Simulation summary

Rb₂CdC₂O₆ (space group R3̄m, #166) by DFT (r2SCAN) -> max. phonon frequency 1528 cm⁻¹, highest zone-center longitudinal optical phonon frequency 1528 cm⁻¹, average phonon frequency 463 cm⁻¹, T_D derived from the average phonon frequency 889 K, width of the widest forbidden frequency range between phonon bands 370 cm⁻¹, ZPVE 86.2 meV atom⁻¹
ordered Mg₀.₂₅Zn₀.₇₅S (space group Pm, #6) by DFT (r2SCAN) -> max. phonon frequency 406 cm⁻¹, highest zone-center longitudinal optical phonon frequency 400 cm⁻¹, average phonon frequency 222 cm⁻¹, T_D derived from the average phonon frequency 425 K, width of the widest forbidden frequency range between phonon bands 9 cm⁻¹, ZPVE 41.2 meV atom⁻¹
CsAcMo2O8 (space group P-3m1) by DFT (r2SCAN) -> max. phonon frequency 967 cm⁻¹, highest zone-center longitudinal optical phonon frequency 967 cm⁻¹, average phonon frequency 325 cm⁻¹, T_D derived from the average phonon frequency 623 K, width of the widest forbidden frequency range between phonon bands 418 cm⁻¹, ZPVE 60.4 meV atom⁻¹
La2(SeO4)3 (space group R-3c) by DFT (r2SCAN) -> max. phonon frequency 976 cm⁻¹, highest zone-center longitudinal optical phonon frequency 976 cm⁻¹, average phonon frequency 368 cm⁻¹, T_D derived from the average phonon frequency 705 K, width of the widest forbidden frequency range between phonon bands 413 cm⁻¹, ZPVE 68.4 meV atom⁻¹
ordered K₂.₅Na₀.₅CeS₃O₁₂ (space group C2/m, #12) by r2SCAN+U -> max. phonon frequency 1245 cm⁻¹, highest zone-center longitudinal optical phonon frequency 1239 cm⁻¹, average phonon frequency 451 cm⁻¹, T_D derived from the average phonon frequency 865 K, width of the widest forbidden frequency range between phonon bands 323 cm⁻¹, ZPVE 83.8 meV atom⁻¹
In₂Cu₂O₅ (space group Pna2₁, #33) by DFT (r2SCAN) -> max. phonon frequency 636 cm⁻¹, highest zone-center longitudinal optical phonon frequency 636 cm⁻¹, average phonon frequency 325 cm⁻¹, T_D derived from the average phonon frequency 623 K, width of the widest forbidden frequency range between phonon bands 30 cm⁻¹, ZPVE 60.4 meV atom⁻¹
PdMg₆O₈ (space group Fm3̄m, #225) by DFT (r2SCAN) -> max. phonon frequency 690 cm⁻¹, highest zone-center longitudinal optical phonon frequency 690 cm⁻¹, average phonon frequency 399 cm⁻¹, T_D derived from the average phonon frequency 765 K, width of the widest forbidden frequency range between phonon bands 0 cm⁻¹, ZPVE 74.2 meV atom⁻¹
HgCuAgSiS₄ (space group I4̄, #82) by DFT (r2SCAN) -> max. phonon frequency 517 cm⁻¹, highest zone-center longitudinal optical phonon frequency 511 cm⁻¹, average phonon frequency 208 cm⁻¹, T_D derived from the average phonon frequency 399 K, width of the widest forbidden frequency range between phonon bands 88 cm⁻¹, ZPVE 38.6 meV atom⁻¹
Mg₄CaS₅ (space group C2/m, #12) by DFT (r2SCAN) -> max. phonon frequency 400 cm⁻¹, highest zone-center longitudinal optical phonon frequency 400 cm⁻¹, average phonon frequency 220 cm⁻¹, T_D derived from the average phonon frequency 422 K, width of the widest forbidden frequency range between phonon bands 0 cm⁻¹, ZPVE 40.9 meV atom⁻¹
RbAgN₂O₆ (space group P2₁/c, #14) by DFT (r2SCAN) -> max. phonon frequency 1490 cm⁻¹, highest zone-center longitudinal optical phonon frequency 1490 cm⁻¹, average phonon frequency 474 cm⁻¹, T_D derived from the average phonon frequency 910 K, width of the widest forbidden frequency range between phonon bands 487 cm⁻¹, ZPVE 88.2 meV atom⁻¹
NaCo(SO₄)F·2H₂O (space group P2₁/m, #11) by r2SCAN+U -> max. phonon frequency 3639 cm⁻¹, highest zone-center longitudinal optical phonon frequency 3639 cm⁻¹, average phonon frequency 787 cm⁻¹, T_D derived from the average phonon frequency 1509 K, width of the widest forbidden frequency range between phonon bands 1725 cm⁻¹, ZPVE 146.3 meV atom⁻¹
lithium hydrogen difluoride (space group R3̄m, #166) by DFT (r2SCAN) -> max. phonon frequency 2314 cm⁻¹, highest zone-center longitudinal optical phonon frequency 2314 cm⁻¹, average phonon frequency 556 cm⁻¹, T_D derived from the average phonon frequency 1066 K, width of the widest forbidden frequency range between phonon bands 458 cm⁻¹, ZPVE 103.4 meV atom⁻¹